Simulation summary

the Sc$_{2}$ZrCoCu$_{2}$Al$_{3}$(0 1 0) surface (Amm2) (5.7 Å slab) was studied in HSE06 hybrid DFT (remark: doubtful: it includes the strain energy of another functional's geometry), where its γ$_{surf}$ equals 1.57 J/m2.